With HSE06+D3, we obtain for C₄H₉NO₄Se (Pc) (under 1 GPa) a calculated electronic band gap of 5.1 eV.
With r2SCAN+rVV10, we obtain for RbGe₃As₃ (Pnma) an atomic volume of 26 Å³/atom.
Calculations on Sr₂RhGa₇ (P4̄m2) with r2SCAN meta-GGA yield a ratio of absorption cross-section to particle volume for a small sphere suspended in water at wavelengths of 400 to 700 nm of 14 μm²/μm³ and a ratio of absorption cross-section to particle volume for a small sphere suspended in water at wavelengths of 700 to 1350 nm of 6.2 μm²/μm³.
With r2SCAN+U+rVV10, we obtain for Mn₃In₂Cl₈ (C2/m) a phonon cutoff frequency of 284 cm-1, an ωLO,max at Γ of 281 cm-1, a phonon band center of 136 cm-1, a Debye temperature from the mean lattice vibrational frequency of 261 K, a largest gap in the phonon spectrum of 0 cm-1 and a zero-point energy of 25.3 meV per atom.
With r2SCAN with spin–orbit coupling, we obtain for n-type carriers in B2 TiOs (remark: The undoped crystal's own electrons and holes change the coefficient by 10 μV/K or more up to 10²¹ per cm³ at 300 K, up to 10²¹ at 600 K and up to 10²¹ at 900 K, and the second set's often at heavier doping and lower temperature too. Those values, of which some even have their sign reversed, hang on the overlap, and on giving electrons and holes the same relaxation time. HSE06 gives these bands no gap) a 900 K Seebeck coefficient when doped to 1e+18 carriers per cubic centimeter of 9 uV/K, a 900 K Seebeck coefficient when doped to 1e+19 carriers per cubic centimeter of 9 uV/K, a 900 K Seebeck coefficient when doped to 1e+20 carriers per cubic centimeter of 9 uV/K and a 900 K Seebeck coefficient when doped to 1e+21 carriers per cubic centimeter of 6 uV/K.
With r2SCAN+rVV10 shifted to the HSE06 gap, we obtain for BaPmAgTe₃ (Cmcm) (remark: 4f levels left out) a calculated absorption onset relative to the band gap of 0.40 eV, a direct optical absorption onset E_onset at 10 μm⁻¹ of 2.87 eV, an α at 589 nm (direct transitions only) of 2.0 per μm and an ideal PCE at 0.5 μm absorber thickness (direct transitions only) of 18.7 %.
Calculations on Pb₃O₄ (Pbam) with r2SCAN with spin–orbit coupling yield an undoped a-axis Seebeck coefficient at 600 K of 301 uV/K, an undoped a-axis Seebeck coefficient at 900 K of 197 uV/K, an undoped b-axis Seebeck coefficient at 600 K of -272 uV/K, an undoped b-axis Seebeck coefficient at 900 K of -161 uV/K and an undoped thermopower at 900 K with ∇T along c of -91 uV/K.
Calculations on amorphous Ge16Se73Te11 with r2SCAN+rVV10 (remark: a learned potential made the glass) yield a volumetric mass density of 4.361 g/cm³, an E of 13.9 GPa, a mean coordination number (MCN) of 2.35, a mean nearest-neighbour bond distance of 2.417 Å and a formation energy per atom (E_form) of -0.0520 eV per atom.
Calculations on LiSc₂BiO₆ (R3) ((0001) biaxial strain, ε = -0.75%) with DFT (PBEsol) yield an atomic volume of 12 Å³/atom.
Calculations on LaZnFeSnO6 (Pc) with r2SCAN+U yield a distance to the convex hull of 120 meV per atom, a ρ_calc of 6.39 g/cm³ and a ΔEf with SOC of -2.245 eV per atom.
Calculations on La₅GaSe₈ (I4̄) with HSE06 with spin–orbit coupling yield an undoped a-axis Seebeck coefficient at 900 K of 253 uV/K and an undoped thermopower at 900 K with ∇T along c of -825 uV/K.
Calculations on Sm₂CF₂ (P3̄m1) with r2SCAN meta-GGA yield a nearest-neighbour bond length d(Sm–F) of 2.45 Å and a nearest-neighbour bond length d(Sm–C) of 2.59 Å.
With r2SCAN+rVV10, we obtain for Y6PTe3S2 (C2/m) a spectral position of the reflectivity minimum of 430 nm and a dip reflectivity R_dip of 22 %.
Calculations on Mg₆ZnIn₂ (P6̄2m) with DFT (PBEsol) (remark: without LO-TO splitting) yield a highest Γ-point phonon frequency of 243 cm-1.
With r2SCAN meta-GGA, we obtain for CaCu₆Ga₄ (P6̄m2) an atomic volume of 15 Å³/atom.
With r2SCAN with spin–orbit coupling, we obtain for Ca₃InAs₃ (Pnma) a spin-splitting energy ΔE (VB) of 0.00 meV, an α (VB spin splitting) of 0.00 eV Å, a spin splitting of the conduction band of 0.00 meV and a CB spin-splitting coefficient α of 0.00 eV Å.
With r2SCAN meta-GGA, we obtain for AgZnAl₂ (C2/m) an aluminum electric field gradient (Vzz) of -0.83 ×10²¹ V/m², an Al-site field-gradient asymmetry parameter of 0.42, an absolute value of the nuclear quadrupole coupling constant of aluminum of 2.96 MHz and a position of the highest-frequency peak in the aluminum NQR spectrum of 0.860 MHz.
With HSE06 hybrid DFT, we obtain for Mg₂CdZnO₄ (P4̄m2) (under 8 GPa) a calculated electronic band gap of 3.1 eV.
Calculations on MgIr₂Al₂ (P4/mbm) with r2SCAN meta-GGA yield an absolute value of the nuclear quadrupole coupling constant of aluminum of 5.56 MHz and a position of the highest-frequency peak in the aluminum NQR spectrum of 1.64 MHz.
With optB86b-vdW, we obtain for Sr₂Ag₂PAs (P6̄m2) an atomic volume of 24 Å³/atom.
Calculations on electrons in Ho2O2S (P-3m1) with r2SCAN with spin–orbit coupling yield a maximum power factor divided by relaxation time at 300 K of 6.6 ×10¹⁰ W/(m K² s), a maximum power factor divided by relaxation time at 600 K of 20 ×10¹⁰ W/(m K² s) and a maximum power factor divided by relaxation time at 900 K of 39 ×10¹⁰ W/(m K² s).
Calculations on C₄H₅N₃O₅ (P1̄) ((001) biaxial strain, ε = +0.75%) with r2SCAN+D3(BJ) yield an E(ε) − E(0) of 0.124 meV per atom and an average in-plane normal stress (+ tensile, − compressive) of 0.294 GPa.
With r2SCAN meta-GGA, we obtain for NiInTiSe₃ (P2₁/m) an average Bader volume per Ni atom of 12.4 Å3, an average Bader volume per In atom of 26.3 Å3, an average Bader volume per Ti atom of 9.9 Å3 and an average Bader volume per Se atom of 27.4 Å3.
With r2SCAN meta-GGA, we obtain for Y₂MgIr₃Ge₄ (P4̄m2) a CIELAB lightness L* of 73, an a* value of 6, a CIE 1976 b* coordinate of 6 and a C* of 9.